Crystal & Space group & Case & experiment & Theory & Remark & Result \\
\hline
Ti4CN3 & P2/c & - & - & r²SCAN & - & D(EF) 0.32 per eV per atom \\
YCrS3 & Pnma & - & - & r²SCAN & - & EFG Vzz (Y) -5.89 ×10²¹ V/m²; electric field gradient asymmetry η at the yttrium nucleus 0.34; EFG Vzz (Cr) 2.18 ×10²¹ V/m²; electric field gradient asymmetry η at the chromium nucleus 0.42; size of the Cr NMR quadrupolar coupling CQ 7.92 MHz; frequency of the uppermost Cr NQR line 4.07 MHz \\
Tl2PbUSe4 & P2/m & - & - & r2SCAN+rVV10 shifted to the HSE06 gap & - & n(589 nm) at 53° from the a axis 3.22; principal index of refraction at λ = 589 nm with vibration direction 35° from c 3.24; n (E ∥ b, λ = 589 nm) 3.36 \\
LaPtZnGe2 & I-4m2 & - & - & r²SCAN & - & electric field gradient asymmetry η at the lanthanum nucleus 0.00; EFG Vzz (Zn) -2.06 ×10²¹ V/m²; electric field gradient asymmetry η at the zinc nucleus 0.00 \\
TiCoBi & F-43m & - & - & GGA-PBEsol & - & incompressibility 138 GPa \\
SrAg3GaSe4 & Fdd2 & - & - & r²SCAN & - & net magnetization 0.00 μB per atom \\
ZrCuSiAs-type LaZnAsO & P4/nmm & Mg on La's site & - & r2SCAN with HSE06 band edges & - & (0/-1) acceptor level above the valence band 0.01 eV; (0/-1) acceptor level below the conduction band 1.29 eV \\
Ta5Si3O & P63/mcm & - & - & r²SCAN & - & net magnetization 0.00 μB per atom \\
MnAg2 & P4/nmm & - & - & GGA-PBEsol & not the ground state & net magnetization 1.11 μB per atom \\
R-Nb2O5 & C2/m & +3.6% shear strain between [010] and [001] & unstrained Nb2O5 (B, C2/c): refractive index 2.64 (at 632.8 nm) & GGA-PBEsol & - & lowest Γ-point phonon frequency excluding acoustic modes (imaginary reported as negative) 118.7 1/cm; ⟨ε∞⟩ 5.250; orientationally averaged refractive index in the long-wavelength limit 2.291 \\
Nb5TiCN5 & P3m1 & - & - & r²SCAN & - & theoretical density 7.632 g/cc; ⟨dNN⟩ 2.210 Å; lattice constant a 2.962 Å; lattice parameter c 17.02 Å; average nearest-neighbor distance at the 6-coordinate Ti site 2.184 Å \\
Cu2HgI3Br & Cm & - & - & r2SCAN+rVV10 & - & convex hull distance ΔE_hull 19 meV/atom; cohesive energy 2.41 eV/atom; theoretical density 6.08 g/cc; SOC-corrected formation energy -0.277 eV/atom \\